We ran DFT (r2SCAN) on Al$_{4}$GaRhSc (P4/mmm, no. 123) and found that its interband ε2 (3 eV) is 16 and its interband ε2 (5 eV) is 11.
We ran DFT (r2SCAN) on Pt$_{2}$Rh$_{6}$Nb (C2/m, no. 12) and found that its interband ε2 (3 eV) is 22 and its interband ε2 (5 eV) is 5.7.
When BaSnBi (Immm) is calculated with r2SCAN+rVV10, the interband ε2 (3 eV) is 12 and the interband ε2 (5 eV) is 7.4.
When Hf2GeSi (P21/m) is calculated with DFT (r2SCAN), the interband ε2 (3 eV) is 14 and the interband ε2 (5 eV) is 12.